{"formula": "Ge3Te2Se", "sg": "P3m1", "xc": "HSE06", "complexity factor of the electrons in HSE06": 6.1, "electron mass in HSE06, in the lightest direction [mₑ]": 0.11, "electron mass in HSE06, in the heaviest direction [mₑ]": 0.30, "least vertical distance from the electrons' band to the next, near its edge, in HSE06 [eV]": 0.26, "assured complexity factor of the electrons in HSE06": 6.1, "assured density-of-states mass of the electrons in HSE06 [mₑ]": 0.63}
{"formula": "SrAg2GeS4", "sg": "I222", "xc": "HSE06", "complexity factor of the electrons in HSE06": 1, "electron mass in HSE06, in the lightest direction [mₑ]": 0.19, "electron mass in HSE06, in the heaviest direction [mₑ]": 0.41, "least vertical distance from the electrons' band to the next, near its edge, in HSE06 [eV]": 1.54, "assured complexity factor of the electrons in HSE06": 1, "assured density-of-states mass of the electrons in HSE06 [mₑ]": 0.27}